AM05 gives Ba2SrNSb (P4/mmm) a volume of the unit cell of 154.4 Å³ and a number of atoms in the cell of 5.